First-principles data

[r2SCAN meta-GGA] TaNb4Ni4P4 in #87: C11 = 371 GPa, C12 = 155 GPa, C13 = 160 GPa, C33 = 384 GPa, C44 = 137 GPa, C66 = 120 GPa
[r2SCAN+rVV10] Rb3I2Cl in P-3m1: electron band mass = 0.38 m₀
[r2SCAN + SOC] C14H14CuIN2O2 in #7: bandgap (r2SCAN, SOC included) = 0.89 eV
[r2SCAN meta-GGA] Sr2Pt4Al3Si in #115: mass density = 9.13 g/cm^3